First-principles data

At the r²SCAN+U level, monoclinic AgO7P2V in P21/c shows a total magnetic moment of 2.00 μB per formula unit. According to DFT-HSE06, monoclinic O4Ra2Ti in P21/c has a total magnetic moment of 0.00 μB per formula unit. At the PBEsol+SOC level, NaNdO2 in R-3m (remark: other calculations of this phase find no net moment) shows a total magnetic moment of 2.96 μB per formula unit. According to r²SCAN+rVV10, rhombohedral Ge2Te5Zn3 in R3m has a total magnetic moment of 0.00 μB per formula unit. According to DFT-r2SCAN, cubic AlRhY4 in F-43m has a total magnetic moment of 0.00 μB per formula unit. At the DFT-PBE level, C14 Mn2Ta (remark: doubtful) shows a total magnetic moment of 0.00 μB per formula unit. According to DFT-HSE06, rhombohedral Ba2O6SrW in R-3 has a total magnetic moment of 0.00 μB per formula unit. According to DFT-r2SCAN, orthorhombic Al2Tl2Y5 in Cmce has a total magnetic moment of 0.00 μB per formula unit. At the DFT-r2SCAN level, Li2Mg5Ni3O10 in P-1 shows a total magnetic moment of 0.00 μB per formula unit. According to DFT-r2SCAN, InMo2N3 in P-6m2 has a total magnetic moment of 0.00 μB per formula unit. At the DFT-PBE level, Ta3C2N in R-3m shows a total magnetic moment of 0.00 μB per formula unit. At the DFT-PBEsol level, tetragonal CrRh2Sn in I4/mmm shows a total magnetic moment of 0.00 μB per formula unit. At the DFT-PBE level, cubic CoRu in Pm-3m (remark: another spin order may be lower) shows a total magnetic moment of 1.78 μB per formula unit. According to DFT-PBE, orthorhombic CrCs3F12V2 in Amm2 (remark: another spin order may be lower) has a total magnetic moment of 7.00 μB per formula unit. At the OFR2 level, cubic AuCo3N in Pm-3m shows a total magnetic moment of 4.52 μB per formula unit. At the r²SCAN+rVV10 level, tetragonal AlCuMn2 in P4/nmm shows a total magnetic moment of 0.69 μB per formula unit. According to vdW-DF3-opt2, GeO in Pca21 has a total magnetic moment of 0.00 μB per formula unit. According to DFT-r2SCAN, monoclinic IrS2 (iridium disulfide) in C2/m has a total magnetic moment of 0.00 μB per formula unit. According to DFT-r2SCAN, tetragonal CoCu5Pt2 in I4/mmm (remark: doubtful; another spin order may be lower) has a total magnetic moment of 2.04 μB per formula unit. At the DFT-r2SCAN level, Pd6Zn2B in R-3 shows a total magnetic moment of 0.00 μB per formula unit. According to PBEsol+SOC, antiperovskite Co3InN has a total magnetic moment of 2.66 μB per formula unit. According to r²SCAN+U, monoclinic NiO6Si2Zn in C2/c has a total magnetic moment of 0.00 μB per formula unit. According to r²SCAN0, rhombohedral LaO6SmTh2 in R-3m (remark: 4f moments left out; the magnetic order is undecided) has a total magnetic moment of 1.0 μB per formula unit. At the r²SCAN+rVV10 level, monoclinic La2Te5Yb2 in P21/m (remark: the magnetic order is undecided) shows a total magnetic moment of 0.24 μB per formula unit. At the r²SCAN+rVV10 level, CoTaTe2 in P3m1 shows a total magnetic moment of 0.00 μB per formula unit. At the r²SCANh level, rhombohedral S32Ti15W in R-3m shows a total magnetic moment of 2.00 μB per formula unit. According to DFT-PBEsol, triclinic Co6Fe3Ni2Pd4 in P1 (remark: another spin order may be lower) has a total magnetic moment of 20.81 μB per formula unit. At the DFT-r2SCAN level, LiCo3N in Pm-3m shows a total magnetic moment of 5.04 μB per formula unit. At the r²SCAN+U level, orthorhombic FeO6PdSn2 in Cmmm shows a total magnetic moment of 0.00 μB per formula unit. At the r²SCAN+rVV10 level, monoclinic BFeSe3 in C2/m shows a total magnetic moment of 0.00 μB per formula unit. According to DFT-r2SCAN, RaCaSn in P4/nmm has a total magnetic moment of 0.00 μB per formula unit. According to DFT-PBEsol, SrCo2 in Fd-3m (remark: another spin order may be lower) has a total magnetic moment of 2.44 μB per formula unit.